Calculated properties

Within PET-OMAD-S (machine-learned potential), ScInS2 [R3m] is found to have a unit cell volume (hexagonal axes) of 258.3 Å³ and a number of formula units Z of 3.

Cs4BrClF2 [P2/m] was studied in r2SCAN+rVV10, where its unit cell volume equals 271.4 Å³ and its number of atoms in the cell equals 8.

YSc2AlN4 [C2/m] was studied in DFT-LDA, where its unit cell volume (16 atoms) equals 178.4 Å³.

cotunnite-type PbBr2 [Pnma] was studied in OFR2, where its unit cell volume equals 358.3 Å³, its number of atoms in the cell equals 12 and its volume per atom equals 29.86 Å³.

Within PET-MAD-S 1.6 (machine-learned potential), Cs2SI3ClBr2 [Fmm2] is found to have a unit cell volume (Z = 4) of 1369 Å³ and a volume per atom of 38.02 Å³.

Within DFT (PBEsol), ordered In0.25Ga0.75P0.5Sb0.5 [Cm] is found to have a unit cell volume of 406.1 Å³ and a number of atoms in the cell of 16.

Within r2SCAN+U, La2NiO4 [Cmce] is found to have a unit cell volume of 382.2 Å³ and a number of formula units Z of 4.

Within r2SCAN meta-GGA, SrRu2As2 [I4/mmm] is found to have a unit cell volume of 198.6 Å³ and a number of formula units Z of 2.